First-principles data

crystal & space group & case & method & remark & result \\
\hline
Ru2HfSi & Fm-3m & - & r2SCAN & - & magnetic moment 0.00 μB per atom \\
Ba1 Bi1 Pd2 Sn1 & P21/m & - & r²SCAN+rVV10 & - & ratio of absorption cross-section to particle volume for a small sphere suspended in water at wavelengths of 400 to 700 nm 26 μm²/μm³; ratio of absorption cross-section to particle volume for a small sphere suspended in water at wavelengths of 700 to 1350 nm 5.9 μm²/μm³ \\
Cu(111) (Fm-3m)/CaCd2P2(0001) (P-3m1) interface & - & - & r²SCAN+rVV10 with HSE06 band edges & this method failed a lab check: a barrier's change between two metals on one substrate & Schottky barrier height for electrons 0.874 eV; Schottky barrier height for holes 0.745 eV \\
BaYCuTe3 & Cmcm & at 600 K & r²SCAN+rVV10 & - & lattice thermal conductivity along the a axis within a single 100 nm grain 1.1 W/m-K; lattice thermal conductivity κL of an individual 100 nm crystallite along the b axis 0.44 W/m-K; lattice thermal conductivity κL of an individual 100 nm crystallite along the c axis 0.67 W/m-K \\
Cs2HfF6 & P-3m1 & Sc on Hf's site & r²SCAN with HSE06 band edges & further charges may be stable & zero-phonon transition energy for electron capture by the q = 0 defect 6.07 eV; dFC (electron capture, initial charge state 0) 2.68 eV; average vibrational quantum for electron capture by a centre of charge 0 49 meV; lower-bound Huang-Rhys factor for capture of an electron by the defect with charge 0 54.9; classical barrier height Eb for radiationless electron capture at defect charge 0 1.07 eV; luminescence band maximum for radiative capture of an electron by the defect with charge 0 3.39 eV \\
RbPbBr3 (rubidium tribromoplumbate) & Cmcm & - & r²SCAN+rVV10 & - & calculated VBM–CBM gap 3.13 eV \\
Cu2HgSiSe4 & I-42m & - & r²SCAN shifted to the HSE06 gap & - & calculated absorption onset relative to the band gap 0.03 eV; direct absorption onset at α = 10 μm⁻¹ 1.93 eV; linear absorption coefficient (direct transitions, 589 nm) 12 per μm; ideal solar conversion efficiency of a 0.5 micron thick PV cell without phonon-assisted absorption 29.7 % \\
Cr1 Li4 O12 Po2 Sb1 & P1 & antimony-121 Mössbauer spectra & r2SCAN & - & antimony isomer shift referenced to InSb 7.71 mm/s; Sb quadrupole coupling constant 3.94 mm/s; electric field gradient Vzz at Sb -9.00 ×10²¹ V/m²; asymmetry parameter η of the Sb EFG tensor 0.07 \\